Computed values

1. caesium tribromide (P6_3/mmc): HSE06+D3 net magnetic moment 0.00 μB per formula unit